First-principles data

Formula & Theory & Remark & Result \\
\hline
SrTiO$_{3}$(100) deposited on RuSb$_{2}$(010), fit 2 & r2SCAN+rVV10 with HSE06 band edges & - & valence band step from RuSb$_{2}$ to SrTiO$_{3}$ -1.71 eV; conduction band step from RuSb$_{2}$ to SrTiO$_{3}$ 1.10 eV \\
PbSe(110) deposited on GeS(001), fit 3 & r2SCAN+rVV10 with HSE06 band edges & - & valence band step from GeS to PbSe -0.159 eV; conduction band step from GeS to PbSe -1.54 eV \\
P-4m2 AlGaAs2(112) [zincblende (110)] on P-4m2 Ga2AsP(112) [zincblende (110)], fit 3 & r2SCAN+rVV10 with dielectric-dependent hybrid r2SCAN band edges & not checked against measurements & valence band step from Ga$_{2}$AsP to AlGaAs$_{2}$ -0.08 eV; conduction band step from Ga$_{2}$AsP to AlGaAs$_{2}$ -0.07 eV \\
Bi$_{2}$O$_{2}$Se(101) deposited on Ba$_{2}$PbO$_{4}$(001) & r2SCAN+rVV10 with HSE06 band edges & - & valence band step from Ba$_{2}$PbO$_{4}$ to Bi$_{2}$O$_{2}$Se 1.49 eV \\